Formula & Space group & Theory & Result \\
\hline
Tl-Mg-Bi compound TlMgBi & P4/nmm, no. 129 & DFT (r2SCAN) & heat of formation -0.21 eV atom⁻¹ \\
K2LiScF6 (potassium lithium scandium fluoride) & P-3m1, no. 164 & r2SCAN0 & calculated energy gap 10.34 eV \\
Li-In compound Li2In & Cmcm, no. 63 & DFT (r2SCAN) & cell volume per atom 18.6 Å³/atom \\
YCo2BeSi (yttrium cobalt beryllium silicide) & P4/mmm, no. 123 & DFT (r2SCAN) & density 5.84 g/cm3; energy relative to competing phases 69 meV atom⁻¹; crystal binding energy relative to isolated atoms 4.84 eV atom⁻¹; DOS(EF) 0.44 per eV per atom \\